Computed values

## Ag2CdI4 [I-42m], +2.4% biaxial strain in the (100) plane
r2SCAN results
lowest optical phonon at the zone centre (negative if imaginary): 27.21 cm⁻¹
mean electronic relative permittivity: 4.266
long-wavelength refractive index (mean over directions): 2.065

## hexagonal Ge2Ti [P6_222]
LDA results
lowest optical phonon at the zone centre (negative if imaginary): 106.6 cm⁻¹

## cubic CoGaRuTi [F-43m], pressure: 8 GPa
BEEF-vdW results
lowest optical phonon at the zone centre (negative if imaginary): 235.2 cm⁻¹

## tetragonal Cl5Cs2ISn [I4mm], at the lattice parameters of Cs2GeCl5I
N12 results
lowest optical phonon at the zone centre (negative if imaginary): -32.89 cm⁻¹
mean electronic relative permittivity: 2.971
long-wavelength refractive index (mean over directions): 1.724

## orthorhombic ordered Sn1.5Si1.5Pb [Amm2]
MACE-MPA-0 (machine-learned potential) results
lowest optical phonon at the zone centre (negative if imaginary): 24.21 cm⁻¹

## hexagonal NiSn [P6_3/mmc], +0.75% uniaxial strain parallel to [0001]
WC results
lowest optical phonon at the zone centre (negative if imaginary): 144.3 cm⁻¹

## orthorhombic AgAl5 [Pmmm]
EAM (force field) results
lowest optical phonon at the zone centre (negative if imaginary): 68.61 cm⁻¹

## tetragonal RhW4 [I4/m]
PBEsol results
lowest optical phonon at the zone centre (negative if imaginary): 106.1 cm⁻¹